Q: What does HSE06 give for RbK2Cu3P2 (R-3m)?
A: The cell volume (hexagonal axes, 24 atoms) is 586.9 Å³ and the volume per atom is 24.46 Å³.